DFT results

Task: estimate the HSE result for a Sn antisite on the Sb site (SnSb) in BiSnSbO6 (P-31c) (remark: further charges may be stable).
Answer: ε(0/-1) − Ev 0.02 eV and Ec − ε(0/-1) 3.43 eV